We ran DFT-PBEsol on Am2BrClO2 (P4mm) (+2% biaxial strain in the (100) plane) and found that its V/N is 18.7 Å^3/atom.
When AlBa4Zn4 (P42/n) is calculated with DFT-r2SCAN, the Fermi-level DOS projected onto Ba 5d orbitals (per eV per Ba atom) is 1.27, the Fermi-level DOS projected onto Zn 3d orbitals (per eV per Zn atom) is 0.008 and the Fermi-level DOS projected onto Al 3p orbitals (per eV per Al atom) is 0.59.
When NaO5SbTi (C2/c) is calculated with DFT-r2SCAN, the ΔE(VB1–VB2) is 0.28 eV.
When Cu4Si2Y (Cmmm) is calculated with DFT-r2SCAN, the bulk modulus B0 is 131 GPa.
We ran r2SCAN+rVV10 on hexagonal WB2(0001)/tetragonal Zr3GeO8(101) (remark: this method failed a lab check: work of separation) and found that its work of separation (WoS) is 2.18 J/m².
When Sc4AgCd3 (P4/mmm) is calculated with DFT-r2SCAN, the V/N is 21.4 Å^3/atom.
When CdIn4P4Se (R3m) is calculated with r2SCAN with spin–orbit coupling (remark: The undoped crystal's own electrons and holes change the coefficient by 10 μV/K or more up to 10¹⁸ per cm³ at 900 K, and the second set's often at heavier doping and lower temperature too. Those values hang on the gap, and on giving electrons and holes the same relaxation time. r2SCAN usually makes a gap too narrow. HSE06 gives these bands a gap of 1.24 eV), the undoped thermopower at 600 K with ∇T along a is -540 μV K⁻¹, the undoped thermopower at 900 K with ∇T along a is -360 μV K⁻¹, the intrinsic c-axis thermopower at 600 K is -754 μV K⁻¹ and the intrinsic c-axis thermopower at 900 K is -487 μV K⁻¹.
We ran DFT-r2SCAN on SrLaPt4 (F-43m) and found that its modulus of rigidity is 56.0 GPa, its Young's modulus of elasticity is 149 GPa, its Poisson's coefficient ν is 0.33, its density ρ is 14 g cm⁻³, its bulk modulus (K) is 144 GPa and its universal anisotropy is 0.19.